DFT results

Within r2SCAN, Sn₅P₃F₂ [#166] (element: Sn) is found to have an avg. screening shift (Sn 3d5/2) of 0.48 eV.